Crystal  Symmetry  System  Theory  Remark  Result
indium(III) selenide  R3̄c  temp. 300 K  r2SCAN+rVV10  -  frequency below which heat is carried (50%) 36 cm-1; frequency below which heat is carried (90%) 106 cm-1
Pt(100) on top of NaCl(100)  -  -  r2SCAN+rVV10 with HSE06 band edges  this method failed a lab check: a barrier's change between two metals on one substrate  electron barrier 2.43 eV; hole barrier 4.25 eV